r2SCAN predicts that orthorhombic CuTa2O6 (space group Pmmm) has a phonon entropy Sph(50 K) of 12.6 J/(mol K), a phonon entropy Sph(100 K) of 44.1 J/(mol K), a phonon entropy Sph(200 K) of 115.2 J/(mol K), a phonon entropy Sph(298 K) of 177.3 J/(mol K), a phonon entropy Sph(600 K) of 311.4 J/(mol K) and a phonon entropy Sph(1000 K) of 420.3 J/(mol K).

r2SCAN gives Mg2 Ni15 Sr2 (space group R3̄m) an E above hull of 56 meV/atom, a cohesive energy Ec of 4.05 eV/atom, a N(EF) of 0.96 per eV per atom, an unrenormalized Sommerfeld coefficient γ0 of 42.8 mJ/(mol K²) and a theoretical density of 7.23 g/cm³.

r2SCAN gives Bi2 Fe1 Hf6 (space group P6̄2m) an E above hull of 14 meV/atom, a cohesive energy Ec of 5.47 eV/atom, a N(EF) of 0.59 per eV per atom, an unrenormalized Sommerfeld coefficient γ0 of 12.42 mJ/(mol K²), a theoretical density of 13.3 g/cm³ and a ΔEf with SOC of -0.188 eV/atom.

r2SCAN+U predicts that LiNbO3-type MnSnO₃ has a phonon entropy Sph(50 K) of 4.5 J/(mol K), a phonon entropy Sph(100 K) of 22.0 J/(mol K), a phonon entropy Sph(200 K) of 63.0 J/(mol K), a phonon entropy Sph(298 K) of 98.5 J/(mol K), a phonon entropy Sph(600 K) of 174.5 J/(mol K) and a phonon entropy Sph(1000 K) of 235.5 J/(mol K).

r2SCAN predicts that O12 Os3 Tl2 U1 (space group R3̄m) has an E above hull of 33 meV/atom, a cohesive energy Ec of 5.35 eV/atom, a N(EF) of 0.26 per eV per atom, an unrenormalized Sommerfeld coefficient γ0 of 11.2 mJ/(mol K²), a theoretical density of 8.42 g/cm³ and a ΔEf with SOC of -1.564 eV/atom.

r2SCAN predicts that amorphous Co74Mo13Sc13 (remark: a learned potential made the glass) has a phonon entropy at 300 K of 3.74 k_B per atom and an E_ZPE of 34.2 meV/atom.

r2SCAN+rVV10 gives amorphous Ge30Sb21Se26S23 (remark: a learned potential made the glass) a phonon entropy at 300 K of 4.67 k_B per atom and an E_ZPE of 29.1 meV/atom.

r2SCAN+rVV10, harmonic gives Ba2 Se4 Th1 (space group Pbam) a phonon cut-off frequency from r2SCAN including dispersion interactions of 210 cm-1, a r²SCAN-calculated S_vib at 298 K of 303.8 J/(mol K) and a wavenumber of the largest imaginary mode at the r²SCAN level (written as negative, 0 if absent) of 0 cm-1.

r2SCAN gives GeSiS4 (space group I-4) a constant-volume heat capacity at 50 K of 30.0 J/(mol K), a constant-volume heat capacity at 100 K of 65.4 J/(mol K), a constant-volume heat capacity at 200 K of 107.4 J/(mol K), a constant-volume heat capacity at 298 K of 126.6 J/(mol K), a constant-volume heat capacity at 600 K of 142.8 J/(mol K) and a constant-volume heat capacity at 1000 K of 147.0 J/(mol K).

PBEsol+DMFT predicts that Cu1 N1 V1 (space group P4/nmm) (P = 12 GPa) has a Sommerfeld coefficient γ of 4.743 mJ/(mol K²).

r2SCAN predicts that Ta2Fe3Pt (space group P63/mmc) has an E above hull of 57 meV/atom, a cohesive energy Ec of 6.15 eV/atom, a N(EF) of 0.97 per eV per atom, an unrenormalized Sommerfeld coefficient γ0 of 13.68 mJ/(mol K²), a theoretical density of 14.05 g/cm³ and a ΔEf with SOC of -0.226 eV/atom.

r2SCAN gives Ba2 La1 Nb5 O15 (space group P4/mbm) an E above hull of 5 meV/atom, a cohesive energy Ec of 6.76 eV/atom, a N(EF) of 0.15 per eV per atom, an unrenormalized Sommerfeld coefficient γ0 of 8.3 mJ/(mol K²) and a theoretical density of 5.88 g/cm³.

r2SCAN predicts that Al1 Pt2 Ti1 (space group Pmmn) has an E above hull of 4 meV/atom, a cohesive energy Ec of 5.96 eV/atom, a N(EF) of 0.58 per eV per atom, an unrenormalized Sommerfeld coefficient γ0 of 5.48 mJ/(mol K²), a theoretical density of 12.89 g/cm³ and a ΔEf with SOC of -1.037 eV/atom.

r2SCAN, harmonic, at constant volume predicts that Ge1 Ru1 Sc1 (space group P6̄2m) (element: Ge) has a CV(298 K) from r2SCAN harmonic phonons of 69.0 J/(mol K).

r2SCAN+rVV10 gives Bi2 Yb1 (space group Cmcm) an E above hull of 0.0 meV/atom, a cohesive energy Ec of 3.10 eV/atom, a N(EF) of 0.53 per eV per atom, an unrenormalized Sommerfeld coefficient γ0 of 3.78 mJ/(mol K²), a theoretical density of 11.19 g/cm³ and a ΔEf with SOC of -0.630 eV/atom.

PBEsol+DMFT gives ErZrCo2 (space group Fm-3m) (+3% biaxial strain in the (110) plane) a Sommerfeld coefficient γ of 16.488 mJ/(mol K²).

r2SCAN predicts that Al1 Cu6 Zn2 (space group C2/m) has an E above hull of 38 meV/atom, a cohesive energy Ec of 3.43 eV/atom, a N(EF) of 0.26 per eV per atom, an unrenormalized Sommerfeld coefficient γ0 of 5.58 mJ/(mol K²) and a theoretical density of 8.15 g/cm³.

r2SCAN predicts that In6 Ir4 La1 (space group I4̄2m) has an E above hull of 34 meV/atom, a cohesive energy Ec of 4.65 eV/atom, a N(EF) of 0.58 per eV per atom, an unrenormalized Sommerfeld coefficient γ0 of 15.2 mJ/(mol K²), a theoretical density of 10.99 g/cm³ and a ΔEf with SOC of -0.388 eV/atom.

r2SCAN+rVV10 gives La6AsSe2S3 (space group C2/m) an E above hull of 9 meV/atom, a cohesive energy Ec of 5.90 eV/atom, a N(EF) of 0.49 per eV per atom, an unrenormalized Sommerfeld coefficient γ0 of 13.8 mJ/(mol K²) and a theoretical density of 5.99 g/cm³.

PBEsol+DMFT gives O1 Ti6 (space group P3̄1m) a Sommerfeld coefficient γ of 13.573 mJ/(mol K²).

When Pd4S (P-421c) is measured, the heat capacity is 27.476 cal/(mol K) (298 K). r2SCAN predicts that Pd4S (space group P-421c) has a constant-volume heat capacity at 50 K of 45.0 J/(mol K), a constant-volume heat capacity at 100 K of 86.0 J/(mol K), a constant-volume heat capacity at 200 K of 111.5 J/(mol K), a constant-volume heat capacity at 298 K of 118.5 J/(mol K), a constant-volume heat capacity at 600 K of 123.0 J/(mol K) and a constant-volume heat capacity at 1000 K of 124.0 J/(mol K).

r2SCAN gives Cu14 Pt1 Zn1 (space group Amm2) an E above hull of 22 meV/atom, a cohesive energy Ec of 3.92 eV/atom, a N(EF) of 0.26 per eV per atom, an unrenormalized Sommerfeld coefficient γ0 of 9.6 mJ/(mol K²), a theoretical density of 10.06 g/cm³ and a ΔEf with SOC of -0.059 eV/atom.

r2SCAN gives Li1 O2 Ta1 (space group P6₃/mmc) a density at 300 K of 9.48 g/cm³, a B_static of 165 GPa, a volumetric elastic modulus at 0 K of 159 GPa, a volumetric elastic modulus at 300 K of 155 GPa, a heat capacity at constant pressure (T = 300 K) of 77.2 J/(mol K) and a gravimetric heat capacity (T = 300 K) of 0.350 J/g·K.

r2SCAN predicts that Mn1 Pd6 Ti1 (space group P4/mmm) has an E above hull of 0.0 meV/atom, a cohesive energy Ec of 4.59 eV/atom, a N(EF) of 0.69 per eV per atom, an unrenormalized Sommerfeld coefficient γ0 of 13.04 mJ/(mol K²) and a theoretical density of 10.38 g/cm³.